Within r2SCAN+rVV10, La₈As₃SeS₄ (R3̄m, no. 166) is found to have an electronic density of states at the Fermi level N(EF) of 0.34 per eV per atom. Within r²SCAN, Sr₂Pt₃InSn₄ (P4̄m2, no. 115) is found to have an electronic density of states at the Fermi level N(EF) of 0.38 per eV per atom. Within r²SCAN, Mg₂Ag₄Ga₅ (Immm, no. 71) is found to have an electronic density of states at the Fermi level N(EF) of 0.33 per eV per atom. Within r2SCAN+rVV10, LaPtSb (P3m1, no. 156) is found to have an electronic density of states at the Fermi level N(EF) of 0.41 per eV per atom. Ba₃Pd₃Sn₂ (Pnma, no. 62) was studied in r²SCAN, where its electronic density of states at the Fermi level N(EF) equals 0.47 per eV per atom. Hf₂Ni₂P₃ (C2/m, no. 12) was studied in r²SCAN, where its electronic density of states at the Fermi level N(EF) equals 0.38 per eV per atom. Within r²SCAN, CaTa₂Ir₂ (I4/mmm, no. 139) is found to have an electronic density of states at the Fermi level N(EF) of 0.54 per eV per atom. La₂InSb₄ (P4̄m2, no. 115) was studied in r2SCAN+rVV10, where its electronic density of states at the Fermi level N(EF) equals 0.25 per eV per atom. La₃CuAu₂ (Cmmm, no. 65) was studied in r²SCAN, where its electronic density of states at the Fermi level N(EF) equals 0.75 per eV per atom. copper(II) sulphide (CuS) (P6₃mc, no. 186) was studied in r²SCAN, where its electronic density of states at the Fermi level N(EF) equals 0.77 per eV per atom. La₄Bi₂SeS (Imma, no. 74) was studied in r2SCAN+rVV10, where its electronic density of states at the Fermi level N(EF) equals 0.36 per eV per atom. Rh₂ZnSn (P4/mmm, no. 123) was studied in r²SCAN, where its electronic density of states at the Fermi level N(EF) equals 0.30 per eV per atom. TiRhCuZn (I4̄m2, no. 119) was studied in r²SCAN, where its electronic density of states at the Fermi level N(EF) equals 0.28 per eV per atom. Sr₂Mn₁₂P₇ (P6̄, no. 174) was studied in r²SCAN, where its electronic density of states at the Fermi level N(EF) equals 0.52 per eV per atom. Within r²SCAN, Ti3Pt3Al2 (P63/mcm) is found to have an electronic density of states at the Fermi level N(EF) of 0.48 per eV per atom. Within r2SCAN+U, Sr₂YMn₃O₈ (P4/mmm, no. 123) is found to have an electronic density of states at the Fermi level N(EF) of 0.10 per eV per atom. U₂In₃Sn₃ (Pmmm, no. 47) was studied in r²SCAN, where its electronic density of states at the Fermi level N(EF) equals 0.57 per eV per atom. Ba₂Au₇Ga₂ (C2/m, no. 12) was studied in r²SCAN, where its electronic density of states at the Fermi level N(EF) equals 0.31 per eV per atom. Within r²SCAN, CaAuZnGe₂ (I4̄m2, no. 119) is found to have an electronic density of states at the Fermi level N(EF) of 0.20 per eV per atom. Within r²SCAN, YCu₄Ge₂ (Cmmm, no. 65) is found to have an electronic density of states at the Fermi level N(EF) of 0.27 per eV per atom. FeCoZnGe (I4̄m2, no. 119) was studied in r²SCAN, where its electronic density of states at the Fermi level N(EF) equals 0.37 per eV per atom. BaPdCu (P6̄m2, no. 187) was studied in r²SCAN, where its electronic density of states at the Fermi level N(EF) equals 0.36 per eV per atom. Within r²SCAN, YSc5In4 (P4/mmm) is found to have an electronic density of states at the Fermi level N(EF) of 0.59 per eV per atom. V9Ga2Sn (Pmmm) was studied in r²SCAN, where its electronic density of states at the Fermi level N(EF) equals 0.87 per eV per atom.